Calculated properties

When Sr2PdPtO6 (R-3) is calculated with DFT-HSE06, the theoretical electronic band gap is 1.3 eV. When Sc8CoPd2 (C2/m) is calculated with DFT-r2SCAN, the theoretical electronic band gap is 0.0 eV.